{"formula": "cubic Ni7Sn", "sg": "Fm-3m, cubic", "xc": "DFT (PBEsol)", "remark": "doubtful: a reported test of magnetic order or of stability may not show what is said of it", "net moment [μB per formula unit]": 2.41}
{"formula": "rhombohedral NaFeO2", "sg": "R3, rhombohedral", "xc": "r²SCAN+U", "magnetic moment per formula unit [μB]": 0.00}
{"formula": "trigonal Sr3MgFe2O9", "sg": "P-3m1, trigonal", "xc": "PBEsol+SOC", "magnetic moment [μB per formula unit]": 0.00}
{"formula": "CuSiO3", "sg": "Pmma", "xc": "DFT (PBE)", "total magnetic moment per formula unit [μB]": 0.00}
{"formula": "tetragonal In11P8Te4", "sg": "P-42m, tetragonal", "xc": "r²SCAN+rVV10", "magnetic moment [μB per formula unit]": 0.00}
{"formula": "GdB3O6", "sg": "C2/c", "xc": "DFT (PBEsol)", "total magnetic moment [μB/formula unit]": 7.0}
{"formula": "orthorhombic ScMnSi2", "sg": "Pbam, orthorhombic", "xc": "r2SCAN meta-GGA", "total magnetic moment [μB/formula unit]": 0.00}
{"formula": "triclinic K2Ba2Fe3Ru5As4P4", "sg": "P1, triclinic", "xc": "r2SCAN meta-GGA", "net moment [μB per formula unit]": 2.04}
{"formula": "rhombohedral Zr4W3Mo3Re2", "sg": "R-3m, rhombohedral", "xc": "r2SCAN meta-GGA", "net magnetic moment per formula unit [μB]": 0.00}
{"formula": "monoclinic Cr2Ga2Se5S", "sg": "Cm, monoclinic", "xc": "vdW-DF2", "remark": "another spin order may be lower", "net magnetic moment [μB/formula unit]": 6.0}
{"formula": "hexagonal YFe3Ni2", "sg": "P6/mmm, hexagonal", "xc": "v2-sregTM", "magnetic moment per formula unit [μB]": 7.76}
{"formula": "cubic Th3P4", "sg": "I-43d, cubic", "xc": "r2SCAN meta-GGA", "total magnetic moment per formula unit [μB]": 0.00}
{"formula": "Bi3GaS6", "sg": "P21/m", "xc": "r²SCAN+rVV10", "net magnetic moment per formula unit [μB]": 0.00}
{"formula": "ZnAu2Cl4", "sg": "I-4", "xc": "r²SCAN+rVV10", "magnetic moment [μB per formula unit]": 0.00}
{"formula": "orthorhombic V5SnC3H", "sg": "Pmn21, orthorhombic", "xc": "DFT (PBE)", "net moment per formula unit [μB]": 0.00}
{"formula": "K2NaCuF6", "sg": "Fm-3m", "xc": "r²SCAN+U", "magnetic moment [μB per formula unit]": 0.00}